Computed values

ScS2 in P2/c by PET-MAD, harmonic, on a structure that the potential relaxed and DFT didn't => upper edge divided by lower edge of the lowest-frequency gap in the phonon spectrum computed with a machine-learning force field (1 without a gap) 1.05, ZPE (MLIP) 41.1 meV atom⁻¹, MLIP vibrational entropy S_vib at 298 K 83.1 J/(mol K)
monoclinic HfGaScO5 in P2/m, #10 by PET-MAD, harmonic, on a structure that the potential relaxed and DFT didn't => upper edge divided by lower edge of the lowest-frequency gap in the phonon spectrum computed with a machine-learning force field (1 without a gap) 1, ZPE (MLIP) 68.7 meV atom⁻¹, MLIP vibrational entropy S_vib at 298 K 147.2 J/(mol K)
PdSnGe in Pmn21 by PET-MAD, harmonic, on a structure that the potential relaxed and DFT didn't => upper edge divided by lower edge of the lowest-frequency gap in the phonon spectrum computed with a machine-learning force field (1 without a gap) 1.1, ZPE (MLIP) 23.5 meV atom⁻¹, MLIP vibrational entropy S_vib at 298 K 121.5 J/(mol K)
monoclinic WNbS5 in Pm, #6 by PET-MAD, harmonic, on a structure that the potential relaxed and DFT didn't => upper edge divided by lower edge of the lowest-frequency gap in the phonon spectrum computed with a machine-learning force field (1 without a gap) 1.17, ZPE (MLIP) 47.6 meV atom⁻¹, MLIP vibrational entropy S_vib at 298 K 172.9 J/(mol K)
orthorhombic Ti2GdRbO6 in Cmc2_1, #36 by a learned potential, harmonic, on a structure that the potential relaxed and DFT didn't => upper edge divided by lower edge of the lowest-frequency gap in the phonon spectrum computed with a machine-learning force field (1 without a gap) 1, ZPE (MLIP) 63.4 meV atom⁻¹, MLIP vibrational entropy S_vib at 298 K 200 J/(mol K)
orthorhombic Ga2HgS2 in Pnnm, #58 by PET-MAD, harmonic, on a structure that the potential relaxed and DFT didn't => upper edge divided by lower edge of the lowest-frequency gap in the phonon spectrum computed with a machine-learning force field (1 without a gap) 1.09, ZPE (MLIP) 33.7 meV atom⁻¹, MLIP vibrational entropy S_vib at 298 K 175.0 J/(mol K)
cubic Ca3NF3 in Pm-3m, #221 by a learned potential, harmonic, on a structure that the potential relaxed and DFT didn't => upper edge divided by lower edge of the lowest-frequency gap in the phonon spectrum computed with a machine-learning force field (1 without a gap) 1.03, ZPE (MLIP) 48.3 meV atom⁻¹, MLIP vibrational entropy S_vib at 298 K 164.5 J/(mol K)
orthorhombic HfCrO5 in C222_1, #20 by PET-MAD, harmonic, on a structure that the potential relaxed and DFT didn't => upper edge divided by lower edge of the lowest-frequency gap in the phonon spectrum computed with a machine-learning force field (1 without a gap) 1.18, ZPE (MLIP) 75.6 meV atom⁻¹, MLIP vibrational entropy S_vib at 298 K 133.7 J/(mol K)